{"compound": "olivine-type Ca2SiS4", "system": "sulfur-on-silicon antisite defect (S_Si)", "method": "r²SCAN with HSE06 band edges", "transition level above valence band (+2/+1) [eV]": 0.84, "transition level below conduction band (+2/+1) [eV]": 3.42, "transition level above valence band (+1/0) [eV]": 1.21, "transition level below conduction band (+1/0) [eV]": 3.04, "transition level above valence band (0/-1) [eV]": 2.24, "transition level below conduction band (0/-1) [eV]": 2.01}
{"compound": "orthorhombic cesium mercury chloride (Cs2HgCl4)", "space_group": "Pnma, No. 62", "method": "vdW-DF3-opt2", "isotropic shear modulus [GPa]": 3.83, "isotropic Young's modulus [GPa]": 10.5, "isotropic Poisson's ratio": 0.367, "elastic constant C11 [GPa]": 36.0, "elastic constant C12 [GPa]": 9.1, "elastic constant C13 [GPa]": 7.7}